Computed values

* GaP, B interstitial migration, zinc-blende, +1 charge state: DFT-HSE06 E_m (3D) 0.91 eV
* Si [Fd3̄m], Mg interstitial migration, diamond-cubic, +2 charge state: DFT-HSE06 E_m (3D) 1.07 eV